First-principles data

With r2SCAN, we obtain for Ba5Pt2Ag (I4/mcm) a wavelength (dip in reflectance) of 400 nm and a reflectance (dip in reflectance) of 30 %.

Calculations on ScZrPd2 (P4/mmm) with r2SCAN yield a wavelength (dip in reflectance) of 440 nm and a reflectance (dip in reflectance) of 24 %.

With r2SCAN+rVV10, we obtain for ScSnSe3 (Cmc21) a wavelength (dip in reflectance) of 420 nm and a reflectance (dip in reflectance) of 30 %.

With r2SCAN+rVV10, we obtain for Pd4InSb12 (Im-3) a wavelength (dip in reflectance) of 540 nm and a reflectance (dip in reflectance) of 56 %.

With r2SCAN, we obtain for Co3Ir (I4/mmm) a wavelength (dip in reflectance) of 460 nm and a reflectance (dip in reflectance) of 59 %.

Calculations on BaYPd4In2 (P-6m2) with r2SCAN yield a wavelength (dip in reflectance) of 460 nm and a reflectance (dip in reflectance) of 38 %.

Calculations on Y3Mg3PdZn2 (P-62m) with r2SCAN yield a wavelength (dip in reflectance) of 460 nm and a reflectance (dip in reflectance) of 46 %.

With r2SCAN, we obtain for Ti8C3ON4 (R-3m) a wavelength (dip in reflectance) of 480 nm and a reflectance (dip in reflectance) of 29 %.